Computed values

MgNiTe2 (P-4m2) by revPBE -> volume of the conventional unit cell 119.3 Å³, number of formula units Z 1, volume per atom 29.84 Å³
triclinic LiBe2(BO3)F2 (#1) by DFT-PBE -> unit-cell volume (9 atoms) 115.1 Å³